Simulation summary

With r2SCAN meta-GGA, we obtain for TiMo2 in I4/mmm a total magnetic moment of 0.00 μB per formula unit. With v2-sregTM, we obtain for Ni6PtPd in Fm-3m a total magnetic moment of 4.75 μB per formula unit. With r2SCAN meta-GGA, we obtain for Zr6MnBi2 in P-62m a total magnetic moment of 0.00 μB per formula unit. With r2SCAN meta-GGA, we obtain for Li15Nb16O48 in R3 a total magnetic moment of 1.00 μB per formula unit.